Calculated properties

When Ti3AlO (Cmcm) is calculated with DFT (r2SCAN), the abs. cross section per particle volume (small sphere in water, 400–700 nm) is 15 μm²/μm³ and the abs. cross section per particle volume (small sphere in water, 700–1350 nm) is 5.8 μm²/μm³.
We ran DFT (r2SCAN) on magnesium phosphide (Ia-3) and found that its minimum magnesium–phosphorus bond distance d_min is 2.53 angstrom.
When AgVO(AsO4) (P21/c) is calculated with hybrid DFT (HSE06), the computed band gap is 2.92 eV.
When rhodium sulfate (R-3) (at a temperature of 600 K) is calculated with DFT (r2SCAN), the isochoric volumetric heat capacity is 2.83 MJ/(m³ K).
When C10H8MnN14 (P-1) is calculated with r2SCAN+rVV10, the formation energy per atom is 0.19 eV per atom.
We ran r2SCAN+D3(BJ) on SnPtS2Se2 (P-3m1) (+1% (0001) biaxial strain) and found that its cell volume per atom is 22.6 Å^3/atom.
We ran DFT (r2SCAN) on Eu6NpO12 (R-3) and found that its modulus of rigidity (G) is 61.3 GPa, its Young's modulus (Y) is 160 GPa, its Poisson's ratio (μ) is 0.31, its theoretical density is 7.92 g/cm³, its B is 137 GPa and its universal anisotropy factor AU is 0.12.
We ran r2SCAN+rVV10 on Cd(C4H3N2Cl)2(SCN)2 (P-1) and found that its electron DOS effective mass is 3.9 m0, its effective density of states at the conduction band edge at room temperature is 1.9e+20 cm^-3, its energy offset of the second conduction band from the first is 0.09 eV, its mh is 6.3 m0, its hole DOS mass mdh is 12 m0 and its effective valence band density of states (300 K) is 1e+21 cm^-3.
When MgZn2InGaO6 (Pm) (+0.5% biaxial strain in the (001) plane) is calculated with DFT (r2SCAN), the lattice parameter a is 5.768 angstrom, the lattice parameter b is 3.323 angstrom, the length of lattice vector c is 13.85 angstrom, the theoretical density is 5.499 g/cm³, the average nearest-neighbour interatomic distance is 1.969 angstrom and the distance from indium to the closest atom in its first coordination shell is 2.003 angstrom.
When the (001) surface of Sr2NbN3 (C2/c) (12.5 Å film) is calculated with TASK, the computed min. direct gap is 3.010 eV.
When Ca2Ir3InGa4 (P-4m2) is calculated with DFT (r2SCAN), the cell volume per atom is 19.0 Å^3/atom.
When CoNi6Zn (P4/mmm) is calculated with DFT (r2SCAN), the formation energy per atom is -0.07 eV per atom.